Computed values

- AlGeTe3 in P-31m: r2SCAN+rVV10 calculated lowest direct bandgap 1.472 eV
- intermetallic NiInCu2 in I-4m2: GGA-PBEsol incompressibility 149 GPa
- MnSi on a-HfSiO4: r2SCAN with HSE06 band edges (remark: a learned potential made the glass; doubtful) p-type Schottky barrier height 4.253 eV
- GaSI in Pmn2_1: r2SCAN+D3(BJ) incompressibility 19 GPa
- Na2Cr2As2H in I4/mmm: r²SCAN distance between the nearest chromium and hydrogen atoms 1.98 angstrom, distance between the nearest chromium and arsenic atoms 2.59 angstrom, distance between the nearest sodium and hydrogen atoms 2.64 angstrom
- YF3, Cu migration by the interstitial mechanism, orthorhombic, charge +1: CCSD(T) embedded in RPA+ (remark: this method missed its lab check) barrier height for migration in the [0 1 0] direction 0.76 eV
- potassium cobalt sulfide (K2CoS2) in Ibam: r2SCAN+rVV10 electron DOS effective mass 23 m_0, NC (300 K) 2.8e+21 cm^-3, spacing of the two lowest conduction bands in the spin channel of the CBM 0.00 eV, valence-band hole effective mass 3.7 m_0, density-of-states mass md* for holes 9.4 m_0, valence band effective density of states Nv at room temperature 7.3e+20 cm^-3
- intermetallic Y2Zn3Ga5 in Ibam: r²SCAN absorption cross section per unit volume of a small sphere in water from 400 to 700 nm 11 μm²/μm³, absorption cross section per unit volume of a small sphere in water from 700 to 1350 nm 3.9 μm²/μm³
- intermetallic NbIr2Cu in I4/mmm: r²SCAN ε′(633 nm) 4.7, optical dielectric constant (imaginary part, 633 nm) 19
- IrSbAs in P21/c, Ge on As's site, in the growth that favours it most: r2SCAN with HSE06 band edges midgap formation energy -0.10 eV
- intermetallic IrNiCu5 in Cm: HSE06 calculated E_gap 0.0 eV
- intermetallic ZrTa2 in Fd-3m: r²SCAN reflectance at a wavelength of 450 nm 62 %, reflectance at a wavelength of 550 nm 58 %, reflectance at a wavelength of 633 nm 54 %, reflectance at a wavelength of 650 nm 54 %
- iron indium hafnium oxide (FeInHf2O6) in P6/mmm: r2SCAN+U V/N 17 Å³/atom
- rubidium neodymium actinium telluride (Rb3NdAc2Te6) in C2/m: r2SCAN+rVV10 shifted to the HSE06 gap refractive index at 589 nm normal to the ab plane 2.46, nb(589 nm) 2.67, refractive index for 589 nm light polarised parallel to the a-axis 2.67
- trigonal Pr2O3(0001)/LaNbO4(22-1) stack: r2SCAN+rVV10 with HSE06 band edges (remark: 4f levels left out) valence-band edge of Pr2O3 above that of LaNbO4 0.588 eV, conduction-band edge of Pr2O3 above that of LaNbO4 0.523 eV
- a-Nb0.9Zr0.1O2.45 deposited on GaN: r2SCAN with hybrid band edges (remark: a learned potential made the glass) ΔEv (barrier for holes) 1.379 eV